DFT results

| crystal | space group | case | method | result |
|---|---|---|---|---|
| (100)-oriented cubic HgIn2O4 surface | #227 | - | r2SCAN meta-GGA | surface ionization energy 6.0 eV |
| orthorhombic K2AgNbS4 | #70 | holes | r2SCAN with spin–orbit coupling | absolute Seebeck coefficient S(T = 300 K) at doping level N = 1e+18 cm⁻³ 616 μV/K; absolute Seebeck coefficient S(T = 300 K) at doping level N = 1e+19 cm⁻³ 418 μV/K; absolute Seebeck coefficient S(T = 300 K) at doping level N = 1e+20 cm⁻³ 226 μV/K; absolute Seebeck coefficient S(T = 300 K) at doping level N = 1e+21 cm⁻³ 77 μV/K |
| tetragonal HfVGa | #129 | - | HSE06 hybrid DFT | density of states N(E) averaged over approximately EF ± 0.2 eV 0.628 states/eV per atom |
| rhombohedral MgSn2Bi2 | #166 | - | GGA-PBEsol | bulk modulus K 43 GPa |
| TaVW | Imma | (011) surface, ending in Ta over W and, on the other side, ending in V2W over Ta | r2SCAN meta-GGA | mean specific surface energy 3.50 J/m²; directionally averaged mean tensile surface stress f 3.8 N/m |
| trigonal TlSnVBr6 | #149 | - | r2SCAN+U+rVV10 shifted to the HSE06 gap | refractive index extrapolated to infinite wavelength 2.44; high-frequency dielectric constant 5.95; 589 nm refractive index 2.23; Δn(λ → ∞) 0.356; optical anisotropy Δn (589 nm) 0.259; direct-transition absorption onset at α = 1 × 10⁴ cm⁻¹ 1.01 eV |
| orthorhombic HfNiB3 | #63 | - | r2SCAN meta-GGA | DOS(EF) 0.27 per eV per atom |
| trigonal KHgRuBr6 | #149 | - | r2SCAN+rVV10 | maximum spin moment within an atomic sphere 0.75 μB |